{"compound": "Ru2IrRhCo", "space_group": "C2/c", "method": "PBEsol", "unit cell volume [Å³]": 258.5, "number of formula units Z": 4}
{"compound": "MnTaO4", "space_group": "Cmmm", "method": "r2SCAN", "cell volume V (Z = 2) [Å³]": 135.8}
{"compound": "Na2SO", "space_group": "P31m", "method": "PBE", "unit cell volume (12 atoms) [Å³]": 215.9}
{"compound": "Si8C2SnGe5", "space_group": "Fmm2", "method": "PET-MAD-S 1.6 (machine-learned potential)", "unit cell volume [Å³]": 1195, "number of atoms in the cell": 64, "volume per atom [Å³]": 18.67}
{"compound": "ZnCdSb2Te4Cl2", "space_group": "C2/m", "method": "HISS", "cell volume [Å³]": 615.0, "number of formula units Z": 2}
{"compound": "CaTi2Ir3", "space_group": "P4/mmm", "method": "r2SCAN", "unit cell volume (6 atoms) [Å³]": 99.70}
{"compound": "BaSc4Zr2GeC4", "space_group": "P21/m", "method": "r2SCAN", "cell volume (Z = 2) [Å³]": 494.2, "volume per atom [Å³]": 20.59}
{"compound": "orthorhombic dicalcium germanide", "method": "LAK", "volume of the conventional unit cell (Z = 4) [Å³]": 337.2}
{"compound": "Mg2Sc2RhAg3", "space_group": "I4/mmm", "method": "LDA", "cell volume [Å³]": 543.6, "number of atoms in the cell": 32, "volume per atom [Å³]": 16.99}
{"compound": "IrBiSb", "space_group": "P21/c", "method": "r2SCAN", "cell volume (12 atoms) [Å³]": 284.9, "volume per atom [Å³]": 23.74}
{"compound": "Tb2Mn6P5", "space_group": "I4/mmm", "method": "PBE", "unit cell volume [Å³]": 368.2, "number of atoms in the cell": 26, "volume per atom [Å³]": 14.16}
{"compound": "YCuAsP", "space_group": "P4/nmm", "method": "r2SCAN", "volume of the unit cell [Å³]": 142.1, "number of atoms in the cell": 8, "volume per atom [Å³]": 17.76}
{"compound": "Zr4NbPd3", "space_group": "P4/mmm", "method": "PBEsol", "cell volume V [Å³]": 147.0, "number of atoms in the cell": 8}
{"compound": "MnGe2", "space_group": "I4/mcm", "method": "r2SCAN", "volume of the unit cell (Z = 4) [Å³]": 182.2}
{"compound": "SbSe2", "space_group": "R-3m", "method": "r2SCAN+D3(BJ)", "unit cell volume (hexagonal axes) [Å³]": 478.2, "number of atoms in the cell": 18}
{"compound": "TaNi5", "space_group": "P2/m", "method": "PBEsol", "volume of the conventional unit cell (Z = 1) [Å³]": 68.39}
{"compound": "Ti3Sn", "space_group": "Pm-3m", "method": "HISS", "unit-cell volume (Z = 1) [Å³]": 71.01, "volume per atom [Å³]": 17.75}
{"compound": "CaAgGe", "space_group": "P63/mmc", "method": "GAM", "remark": "doubtful: it relaxed to a cell whose proportions differ from the given one's by over 8%", "volume of the unit cell [Å³]": 140.6, "number of formula units Z": 2, "volume per atom [Å³]": 23.43}
{"compound": "zinc blende aluminum phosphide", "space_group": "F-43m", "method": "PET-OMat-S+D3(BJ) (machine-learned potential)", "unit cell volume [Å³]": 162.1, "number of formula units Z": 4}
{"compound": "CuHgBe2AlTe5", "space_group": "C222", "method": "r2SCAN", "cell volume V [Å³]": 1072, "number of atoms in the cell": 40}
{"compound": "Al2Ta", "space_group": "P6/mmm", "method": "PBEsol", "volume of the unit cell [Å³]": 47.87, "number of formula units Z": 1, "volume per atom [Å³]": 15.96}
{"compound": "MgPb", "space_group": "Pmma", "method": "PET-MAD-S 1.6 (machine-learned potential)", "remark": "doubtful", "unit cell volume (Z = 2) [Å³]": 102.4}
{"compound": "HfVNi4", "space_group": "Pmmn", "method": "LDA", "unit cell volume [Å³]": 144.9, "number of formula units Z": 2}
{"compound": "Bi2HgIrO8", "space_group": "Cmmm", "method": "r2SCAN", "volume of the unit cell (24 atoms) [Å³]": 330.0}
{"compound": "FeNi3Zn3O8", "space_group": "R-3m", "method": "PBE+U", "conventional cell volume (hexagonal axes, Z = 3) [Å³]": 465.8, "volume per atom [Å³]": 10.35}
{"compound": "TiNb2TaC4", "space_group": "P2/m", "method": "PET-MAD-S 1.6 (machine-learned potential)", "unit-cell volume (8 atoms) [Å³]": 87.63}
{"compound": "CoV2Se4", "space_group": "C2/m", "method": "r2SCAN", "unit cell volume [Å³]": 235.3, "number of formula units Z": 2}
{"compound": "YSc3Pd8Cu4", "space_group": "Immm", "method": "r2SCAN", "volume of the unit cell [Å³]": 501.1, "number of formula units Z": 2}
{"compound": "Na2SnTeO6", "space_group": "P21/c", "method": "r2SCAN", "volume of the unit cell [Å³]": 227.4, "number of atoms in the cell": 20}
{"compound": "RhCoP", "space_group": "F-43m", "method": "HSE06", "volume of the conventional unit cell [Å³]": 148.3, "number of atoms in the cell": 12}
{"compound": "In4Ga3BAl2Sb10", "space_group": "C2", "method": "r2SCAN", "unit cell volume (Z = 2) [Å³]": 1206}
{"compound": "olivine-type Mg2SiSe4", "method": "r2SCAN", "unit cell volume (Z = 4) [Å³]": 656.6, "volume per atom [Å³]": 23.45}